Computed values

| formula | symmetry | system | method | result |
|---|---|---|---|---|
| In3Sb2Te | Immm | (101) surface | r2SCAN+rVV10 | surface energy per unit area 0.5 J/m² |
| HfTeHBr | R3m | - | rev-vdW-DF2 | frequency of the lowest Γ-point optical mode (negative values denote imaginary frequencies) 105.2 cm^-1 |
| BaSi(PO4)2 | C2/m | - | r²SCAN | ⟨ε_static⟩ 8.0; mean energy ⟨ħω⟩ of the polar phonon modes 62 meV; mean phonon frequency 65 meV |
| BaAgAs | P-6m2 | - | r2SCAN+rVV10 | stiffness matrix element C11 117 GPa; stiffness matrix element C12 43.6 GPa; stiffness matrix element C13 21.6 GPa; stiffness matrix element C33 85.0 GPa; stiffness matrix element C44 24.4 GPa |
| Y3TaO7(110)/cubic GeTe(111) | - | - | r2SCAN+rVV10 | interface separation energy 0.66 J/m²; shortest nearest-neighbour distance across the interface 1.91 Å; interface dipole -1.03 eV |
| In4Ga3As4Sb3 | R3m | Te-for-As substitution (Te_As) (next to 4 Ga), doped with 25% tellurium | LDA | calculated HOMO-LUMO energy gap ΔE_HL 0.000 eV |
| La6Sn3O2 | I4/mmm | - | BEEF-vdW | cell volume per atom 30 Å3/atom |
| SrZrPI | R3m | - | PBEsol | cell volume per atom 26 Å3/atom |